Task: estimate the DFT (r2SCAN) result for VNi₂Si (No. 139).
Answer: magnetic moment per formula unit 0.00 μB

Task: estimate the DFT (r2SCAN) result for Al₂Th₂C₃ (No. 12).
Answer: total spin moment per formula unit 0.00 μB

Q: What does DFT (r2SCAN) give for NiCaAsH₂ (No. 194)?
A: The total spin moment is 0.00 μB/formula unit.

Task: estimate the r2SCAN+rVV10 result for alpha-V₂Pb₃O₈.
Answer: net magnetisation per formula unit 0.00 μ_B

Task: estimate the DFT (r2SCAN) result for AgLa₃O₅ (No. 12).
Answer: total magnetic moment 0.00 μB per formula unit

Q: What does DFT-PBEsol give for CrTiN₂ (No. 164) (remark: another spin order may be lower)?
A: The net magnetic moment is 2.21 μB per formula unit.

Task: estimate the r2SCAN+U result for AgUOsO6 (P21).
Answer: magnetic moment per formula unit 0.00 μB

Q: What does DFT-PBE give for VSi4C5 (Imm2) (remark: another spin order may be lower)?
A: The total magnetic moment per formula unit is 1.00 μB.